Simulation summary

crystal & space group & method & result \\
\hline
YIrSi3 & I4mm & vdW-DF3-opt1 & unit-cell volume 170.9 Å³; number of formula units Z 2 \\
GaAl$_3$Ru$_2$ & C2, #5 & WC & unit-cell volume 166.6 Å³; number of atoms in the cell 12 \\